Formula & Space group & Functional & Maximum longitudinal piezoelectric stress coefficient [C m⁻²] & Maximum longitudinal piezoelectric strain constant [pC/N] & Highest shear-mode piezoelectric charge coefficient [pC/N] & Hydrostatic d coefficient magnitude [pC/N] & Maximum g$_{33}$ over all directions [mV m/N] & Maximum k_t² [%] \\
\hline
La$_{3}$VO$_{6}$ & Cmc2$_{1}$, #36 & r²SCAN+U and HSE06 & 0.19 & 1.8 & 4.7 & 2.0 & 10.0 & 0.1 \\
4H-SnSe$_{2}$ & - & r²SCAN+rVV10 and r²SCAN & 0.07 & 3.8 & 9.0 & 1.3 & 30.5 & 0.1 \\
NiMnP2O7 & C2 & r²SCAN+U and HSE06 & 0.58 & 11.0 & 29.4 & 1.2 & 103 & 2.0 \\
Y$_{2}$Cu$_{2}$O$_{2}$SeS & P4mm, #99 & r2SCAN & 0.39 & 5.8 & 14.1 & 1.8 & 33.4 & 0.7 \\
Sr$_{2}$LaTaN$_{4}$ & Pmn2$_{1}$, #31 & r2SCAN & 1.60 & 53.5 & 61.7 & 14.0 & 217 & 17.7 \\
Zn$_{3}$BeTe$_{4}$ & I$\bar{4}$2m, #121 & r²SCAN+rVV10 and r²SCAN & 0.09 & 1.1 & 2.2 & 0.0 & 12.9 & 0.1 \\
AgMgVO$_{4}$ & I$\bar{4}$, #82 & r2SCAN & 0.24 & 7.2 & 20.2 & 0.0 & 114 & 1.1 \\
MgZn3S4 & P-43m & r2SCAN & 0.21 & 2.4 & 4.2 & 0.0 & 34.0 & 0.5 \\